DFT results

formula, space group, method, cell volume (Z = 4) [Å³]
BaPbW2O6, "Fm-3m, no. 225", MS0, 522.8